{"compound": "MgPdTe", "space_group": "Pnma, orthorhombic", "method": "r2SCAN", "electronic density of states at the Fermi level N(E_F) [per eV per atom]": 0.021}
{"compound": "TlAgBaCl6", "space_group": "P312, trigonal", "method": "r²SCAN+rVV10", "E_above_hull [meV per atom]": 51, "E_coh per atom [eV per atom]": 3.26, "density [g/cm3]": 4.12, "heat of formation with spin-orbit effects included [eV per atom]": -1.517}
{"compound": "Y2SnTe4", "space_group": "C2/m", "system": "holes", "method": "HSE06 + spin-orbit coupling", "highest power factor normalised by the relaxation time at 300 K [×10¹⁰ W/(m K² s)]": 3.5, "highest power factor normalised by the relaxation time at 600 K [×10¹⁰ W/(m K² s)]": 12, "highest power factor normalised by the relaxation time at 900 K [×10¹⁰ W/(m K² s)]": 23}
{"compound": "AuSnSb", "space_group": "P3m1, trigonal", "system": "P = 3 GPa", "method": "r2SCAN", "volumetric change [%]": -4.040}
{"compound": "MgPd6Au2", "space_group": "P42/mnm, tetragonal", "method": "r2SCAN", "400–700 nm absorption cross section per volume of a sphere in water in the small-particle limit [μm²/μm³]": 20, "700–1350 nm absorption cross section per volume of a sphere in water in the small-particle limit [μm²/μm³]": 4.3}
{"compound": "Ba2SrCa3Te6", "space_group": "C2/m", "method": "r²SCAN + spin-orbit coupling", "VB spin splitting [meV]": 0.00, "α (VB spin splitting) [eV Å]": 0.00, "spin-orbit-induced spin splitting in the conduction band [meV]": 0.00, "conduction-band spin-splitting coefficient α [eV Å]": 0.00}
{"compound": "zinc telluride (110) [F-43m] covered by indium niobate (110) [P2/c]", "method": "r²SCAN+rVV10", "W_sep [J m⁻²]": 0.478, "shortest distance across the interface [Å]": 1.94, "interfacial dipole shift [eV]": -0.00587}
{"compound": "Li2HgBr4", "space_group": "Aem2", "method": "PBEsol", "mean atomic volume [Å³/atom]": 28.3}
{"compound": "Y2ZnGa3", "space_group": "Imm2, orthorhombic", "method": "r2SCAN", "per-atom electron population of the occupied Y(4d) states": 2.2, "normalized first moment of the occupied Y 4d projected density of states about E_F [eV]": -2.14, "per-atom electron population of the occupied Zn(3d) states": 9.9, "normalized first moment of the occupied Zn 3d projected density of states about E_F [eV]": -7.58, "per-atom electron population of the occupied Ga(4s) states": 1.1, "normalized first moment of the occupied Ga 4s projected density of states about E_F [eV]": -7.01}
{"compound": "ordered Ba0.25Sr2.75AlO4F", "space_group": "P422, tetragonal", "method": "r2SCAN", "root-mean-square displacement of oxygen along the c axis at 298 K [Å]": 0.083, "r.m.s. amplitude of thermal vibration of O transverse to the c-axis at T = 298 K [Å]": 0.105, "root-mean-square displacement of fluorine along the c axis at 298 K [Å]": 0.139, "r.m.s. amplitude of thermal vibration of F transverse to the c-axis at T = 298 K [Å]": 0.085}
{"compound": "USb2O6", "space_group": "C2/m", "method": "r²SCAN + spin-orbit coupling", "remark": "The undoped crystal's own electrons and holes change the coefficient by 10 μV/K or more up to 10¹⁸ per cm³ at 900 K, and the second set's often at heavier doping and lower temperature too. Those values hang on the gap, and on giving electrons and holes the same relaxation time. r2SCAN usually makes a gap too narrow. HSE06 gives these bands a gap of 2.43 eV", "undoped Seebeck coefficient along the best-conducting direction at 900 K [uV/K]": 711, "thermoelectric power of the undoped crystal along its second-best conducting axis at 900 K [uV/K]": 664, "900 K undoped thermopower along the axis of third-highest σ [uV/K]": 724}
{"compound": "lithium orthoniobate (Li3NbO4)", "space_group": "P2/c, monoclinic", "system": "conduction-band electrons", "method": "r²SCAN + spin-orbit coupling", "Seebeck coefficient at 600 K and a carrier concentration of 1e+18 cm⁻³ [uV/K]": -752, "Seebeck coefficient at 600 K and a carrier concentration of 1e+19 cm⁻³ [uV/K]": -554, "Seebeck coefficient at 600 K and a carrier concentration of 1e+20 cm⁻³ [uV/K]": -359, "Seebeck coefficient at 600 K and a carrier concentration of 1e+21 cm⁻³ [uV/K]": -180}
{"compound": "MgHfWO6", "space_group": "P42nm", "method": "r2SCAN", "ε_inf": 4.74, "ε_0 − ε_∞": 23.4, "n": 2.18, "optical birefringence": 0.077, "below-bandgap Fresnel reflectance": 0.137, "electronic contribution to the polarizability [Å³ per formula unit]": 13.7}
{"compound": "β-Ga2O3/β-Al0.5In0.5GaO3 on β-In0.25Ga1.75O3(−201)", "method": "a dielectric-dependent hybrid + spin-orbit coupling", "conduction band offset E_c(β-Al0.5In0.5GaO3) − E_c(β-Ga2O3) [eV]": 0.253, "calculated E_g(β-Ga2O3) [eV]": 4.803, "calculated E_g(β-Al0.5In0.5GaO3) [eV]": 4.731}
{"compound": "MnPd4", "space_group": "I4/m, tetragonal", "method": "PBEsol", "spin-resolved plasma frequency ω_p (each spin) [eV]": 2.2, "DOS at E_F per spin channel [per eV per atom]": 0.59, "electron-phonon coupling strength for carriers of either spin": 0.24, "transport e-ph coupling strength for each spin direction": 0.25}
{"compound": "BaLa4Sb5", "space_group": "Immm", "method": "r²SCAN+rVV10", "L*": 61, "CIELAB red-green coordinate a*": 3, "CIELAB yellow-blue coordinate b*": -6, "CIE 1976 a,b chroma": 7}